Task: estimate the AM05 result for rock-salt zirconium nitride.
Answer: volume of the unit cell 94.32 Å³ and number of formula units Z 4

Q: What does PBE+U give for LiPbV2F9 (C2/c)?
A: The volume of the unit cell (52 atoms) is 728.5 Å³.

Q: What does DFT (LDA) give for ordered Si0.5Ge0.5O2 (P-3m1)?
A: The volume of the unit cell is 120.9 Å³ and the number of atoms in the cell is 12.

Task: estimate the DFT-r2SCAN result for NbVB2 (Amm2).
Answer: volume of the unit cell (8 atoms) 82.08 Å³

Task: estimate the DFT-r2SCAN result for PtSn4 (Ccce).
Answer: volume of the unit cell (Z = 4) 478.2 Å³ and volume per atom 23.91 Å³

Q: What does DFT-HSE06 give for Fe2O3 (ferric oxide) (Ia-3)?
A: The volume of the unit cell is 828.0 Å³, the number of formula units Z is 16 and the volume per atom is 10.35 Å³.

Task: estimate the r²SCAN+SOC result for Ag2Pd3Zn (P4/mmm).
Answer: volume of the unit cell (Z = 1) 92.03 Å³ and volume per atom 15.34 Å³

Q: What does DFT-r2SCAN give for B2 HfRh?
A: The volume of the unit cell is 34.68 Å³, the number of formula units Z is 1 and the volume per atom is 17.34 Å³.

Q: What does DFT-r2SCAN give for TmN (thulium nitride) (Fm-3m)?
A: The volume of the unit cell (8 atoms) is 109.4 Å³.

Task: estimate the DFT-r2SCAN result for Ba2CoSbO6 (P4mm).
Answer: volume of the unit cell (Z = 1) 134.1 Å³

Q: What does PET-OMAD-S (machine-learned potential) give for MgGeAs2 (magnesium germanium arsenide) (I-42d)?
A: The volume of the unit cell is 394.2 Å³ and the number of atoms in the cell is 16.

Task: estimate the DFT-PBEsol result for CdCoC4N4Se4 (I-4).
Answer: volume of the unit cell (28 atoms) 599.8 Å³ and volume per atom 21.42 Å³

Task: estimate the r²SCAN+rVV10 result for Ag3Ga2P3 (Pm).
Answer: volume of the unit cell 1506 Å³ and number of atoms in the cell 80

Q: What does DFT-PBE give for Ba2(CN2)Cl2 (Cmce)?
A: The volume of the unit cell is 599.8 Å³ and the number of formula units Z is 4.

Task: estimate the LAK result for Pb3HfTi2O9 (P4mm).
Answer: volume of the unit cell 205.1 Å³ and number of formula units Z 1

Q: What does PET-MAD-S 1.6 (machine-learned potential) give for RuGeSi (P4/nmm)?
A: The volume of the unit cell is 90.76 Å³, the number of formula units Z is 2 and the volume per atom is 15.13 Å³.

Q: What does DFT-r2SCAN give for Li2BeO2 (Pna21)?
A: The volume of the unit cell (20 atoms) is 148.6 Å³.

Task: estimate the DFT-r2SCAN result for RaGe (Cmcm).
Answer: volume of the unit cell 286.6 Å³ and number of formula units Z 4

Q: What does r²SCAN+rVV10 give for GeSbSe4 (C2/c)?
A: The volume of the unit cell (48 atoms) is 1393 Å³ and the volume per atom is 29.02 Å³.

Q: What does DFT-r2SCAN give for SrGa6 (Pm-3m)?
A: The volume of the unit cell is 204.5 Å³, the number of formula units Z is 1 and the volume per atom is 29.22 Å³.

Task: estimate the r²SCAN-L result for KMo3Te3 (P63/m).
Answer: volume of the unit cell (14 atoms) 382.1 Å³

Task: estimate the rev-vdW-DF2 result for TiSnSe4 (C2/m).
Answer: volume of the unit cell 288.9 Å³ and number of formula units Z 2

Q: What does DFT-r2SCAN give for MgFe2O3 (C2/m)?
A: The volume of the unit cell (Z = 4) is 229.6 Å³.

Task: estimate the DFT-HSE06 result for Mg6TiO8 (C2).
Answer: volume of the unit cell 888.3 Å³ and number of formula units Z 6